CuFeRu2O6 (space group C2/m) was studied in r²SCAN+U, where its density equals 6.30 g/cm³, its energy above competing phases equals 40 meV/atom and its states at Fermi level equals 0.24 per eV per atom.
Within r²SCAN+rVV10, amorphous 80.2HfO2–19.8Nb2O5 (mol%) (remark: a learned potential made the glass) is found to have a density of 7.60 g/cm³.
NbMoInC (space group P-3m1) was studied in r²SCAN, where its density equals 8.616 g/cm³, its mean distance to the nearest neighbour equals 2.356 Å, its lattice constant a equals 3.149 Å, its lattice constant c equals 14.17 Å and its mean distance from the Mo site to its 3 nearest neighbours equals 2.129 Å.
BaZn3ScGaO7 (space group P63mc) was studied in r²SCAN, where its density equals 5.54 g/cm³.
Within r²SCAN, Ti9O2N4 (space group P-3c1) is found to have a density of 5.17 g/cm³, an energy above competing phases of 42 meV/atom, a cohesive energy of 6.31 eV/atom and a states at Fermi level of 0.42 per eV per atom.
Nb2O5 (space group Pnma) was studied in r²SCAN, where its density equals 4.51 g/cm³ and its cohesive energy equals 6.72 eV/atom. In experiments on Nb2O5 (phase not stated), the density is 4.47 g/cm³ (given as specific gravity) and the cohesive energy is 6.85 eV per atom (atomization enthalpy at 298 K, from measured heats, thermochemical cycle).
Within r²SCAN, TiWN2 (space group P-6m2) is found to have a density of 10.89 g/cm³, a cohesive energy of 6.71 eV/atom and a states at Fermi level of 0.15 per eV per atom.
Within r²SCAN, La5Tl3 (space group I4/mcm) is found to have a density of 8.15 g/cm³.
WOsIr (space group I41/amd) was studied in GGA-PBEsol, where its density equals 21.64 g/cm³, its energy above competing phases equals 94 meV/atom and its states at Fermi level equals 0.74 per eV per atom.
Within r²SCAN+rVV10, amorphous 88.9SnO2–11.1In2O3 (mol%) (remark: a learned potential made the glass) is found to have a density of 6.541 g/cm³, a Young's modulus of 115.072 GPa, a mean coordination of the cations of 5.861, a mean bond length of 2.085 Å and a formation energy of -1.733 eV/atom.
Within r²SCAN, MnFe5B3 (space group Cmcm) is found to have a density of 7.17 g/cm³ and an energy above competing phases of 22 meV/atom.
Within GGA-PBEsol, Li4YAs2 (space group R-3m) is found to have a density of 3.84 g/cm³, an energy above competing phases of 9 meV/atom and a states at Fermi level of 0.25 per eV per atom.
Within r²SCAN+rVV10, amorphous 76.5SiO2–13.6Y2O3–9.9Al2O3 (mol%) (remark: a learned potential made the glass) is found to have a density of 3.133 g/cm³, a Young's modulus of 88.2 GPa, a mean coordination of the cations of 4.65, a mean bond length of 1.874 Å and a formation energy of -3.19 eV/atom.
PbIBr2 (space group C2/m) was studied in HSE06+D3, where its density equals 4.241 g/cm³, its mean distance to the nearest neighbour equals 2.611 Å, its lattice constant a equals 7.430 Å, its lattice constant b equals 12.46 Å, its lattice constant c equals 8.904 Å and its β of the conventional cell equals 110.2 °.
Within r²SCAN+rVV10, Cu2ZnMn3O8 (space group P4332) is found to have a density of 5.75 g/cm³, an energy above competing phases of -5 meV/atom and a cohesive energy of 4.80 eV/atom.
Y2Fe2Ga2C (space group C2/m) was studied in r²SCAN, where its density equals 6.21 g/cm³.